Simulation summary

With PBEsol, we obtain for tetragonal Y6Sc2CN (P4/mmm, #123) a volume of the conventional unit cell (10 atoms) of 234.7 Å³.

With MACE-MPA-0 (machine-learned potential), we obtain for ZnHfO3 (R3c) (remark: doubtful) a cell volume V (hexagonal axes) of 361.9 Å³ and a number of formula units Z of 6.

Calculations on hexagonal Eu3PBi (P-6m2, #187) with r2SCAN yield a volume of the conventional unit cell of 199.1 Å³, a number of formula units Z of 1 and a volume per atom of 39.81 Å³.

Calculations on ZnYSn2 (P4/mmm) with HSEsol yield a cell volume V (Z = 1) of 89.51 Å³.

With r2SCAN, we obtain for rhombohedral Hf3Al4C6 (R-3m, #166) a cell volume (hexagonal axes, 39 atoms) of 464.1 Å³.

Calculations on tetragonal Mg4GaSn (P4/mmm, #123) with MS-PBEl yield a cell volume of 147.9 Å³ and a number of formula units Z of 1.

Calculations on α-quartz germanium dioxide with PET-MAD-S 1.6 (machine-learned potential) yield a volume of the unit cell of 123.2 Å³ and a number of atoms in the cell of 9.

Calculations on rhombohedral thallium indium diselenide (R-3m, #166) with r2SCAN+rVV10 yield a unit cell volume (hexagonal axes, Z = 3) of 320.2 Å³ and a volume per atom of 26.68 Å³.